YbMnSb2 (P4/nmm) by r2SCAN meta-GGA -> λ at the reflectance dip 530 nm, reflectance R(λ<sub>dip</sub>) 36 %